Simulation summary

* K3NpO2F5 (I41/a): r2SCAN ΔEf -3.20 eV/atom
* Sr5Pt19 (R-3m): r2SCAN ΔEf -0.69 eV/atom
* VCr (Pm-3m): r2SCAN ΔEf 0.03 eV/atom
* CuVF3 (F-43m): r2SCAN+U ΔEf -2.25 eV/atom
* TiMo (Cmmm): r2SCAN ΔEf -0.06 eV/atom
* Bi3AuO7 (C2221): r2SCAN ΔEf -0.84 eV/atom
* KBaSb (F-43m): PBEsol ΔEf -0.76 eV/atom
* Ti4Ag3Au5 (I4mm), I4mm order with 40% unlike pairs: PBEsol ΔEf -0.21 eV/atom
* Nb2V5MnSiB4 (P4cc): r2SCAN ΔEf -0.69 eV/atom
* ordered Na0.75Li1.25S (Pm): HSE06 ΔEf -1.27 eV/atom
* Ba4Y2Cu6NiO15 (Cm): r2SCAN+U ΔEf -2.06 eV/atom
* Ba2SnOS3 (Immm): rSCAN (remark: doubtful: it includes the strain energy of another functional's geometry) ΔEf -1.84 eV/atom